{"compound": "tetragonal Hf4ZrRh", "space_group": "#123", "method": "r2SCAN", "cell parameter a [angstrom]": 3.228, "c-axis lattice parameter [angstrom]": 11.95, "ρ_calc [g/cm3]": 12.11, "mean nearest-neighbour (NN) spacing [angstrom]": 2.967}
{"compound": "tetragonal MgIn2SnAs4", "space_group": "#121", "system": "Ag-for-Mg substitution (Ag(Mg)), 1-in-5 replacement", "method": "r2SCAN", "cell parameter a [angstrom]": 6.104, "c-axis lattice parameter [angstrom]": 12.03, "doped-site bond distance d_avg, averaged over the 4 nearest neighbours [angstrom]": 2.572, "per-atom volume change ΔV/V0 [%]": -0.193}
{"compound": "monoclinic Mn2Ni3", "space_group": "#12", "method": "PBEsol", "cell parameter a [angstrom]": 4.237, "unit cell dimension b [angstrom]": 2.445, "c-axis lattice parameter [angstrom]": 10.13, "ρ_calc [g/cm3]": 9.135, "mean nearest-neighbour (NN) spacing [angstrom]": 2.423, "mean nearest-neighbour (NN) distance of nickel for a coordination number of 12 [angstrom]": 2.457}
{"compound": "rhombohedral LaCr6S8", "space_group": "#148", "system": "P-for-S substitution (P(S)) (3-fold site), 1-in-16 replacement", "method": "r2SCAN", "cell parameter a [angstrom]": 8.760, "c-axis lattice parameter [angstrom]": 11.15, "doped-site bond distance d_avg, averaged over the 3 nearest neighbours [angstrom]": 2.250, "per-atom volume change ΔV/V0 [%]": -0.060}
{"compound": "AlB2-type YB2", "space_group": "P6/mmm", "system": "Cl substituting for B, 1 in 16", "method": "r2SCAN", "cell parameter a [angstrom]": 3.349, "c-axis lattice parameter [angstrom]": 3.912, "doped-site bond distance d_avg, averaged over the 3 nearest neighbours [angstrom]": 2.584, "per-atom volume change ΔV/V0 [%]": 4.338}
{"compound": "rhombohedral ordered CdS0.75Se0.25", "space_group": "#160", "method": "r2SCAN", "cell parameter a [angstrom]": 4.199, "c-axis lattice parameter [angstrom]": 41.19, "ρ_calc [g/cm3]": 4.947, "mean nearest-neighbour (NN) spacing [angstrom]": 2.556}
{"compound": "rhombohedral Y2Ir3Ga", "space_group": "#166", "method": "PBEsol", "cell parameter a [angstrom]": 5.499, "c-axis lattice parameter [angstrom]": 12.03, "ρ_calc [g/cm3]": 13.03, "mean nearest-neighbour (NN) spacing [angstrom]": 2.690, "mean nearest-neighbour (NN) distance of yttrium for a coordination number of 16 [angstrom]": 3.147}
{"compound": "tetragonal Hf5Fe4Cu", "space_group": "#123", "method": "r2SCAN", "cell parameter a [angstrom]": 3.117, "c-axis lattice parameter [angstrom]": 15.97, "ρ_calc [g/cm3]": 12.62, "mean nearest-neighbour (NN) spacing [angstrom]": 2.714, "minimum distance between any two atoms [angstrom]": 2.704}